First-principles data

With WC, we obtain for MgCd3Rh4Ge2 (space group Cm) (remark: doubtful: it includes the strain energy of another functional's geometry) a formation energy referenced to the Immm phases of Mg₂Rh₂Ge and Cd₂Rh₂Ge of -5.949 meV/atom.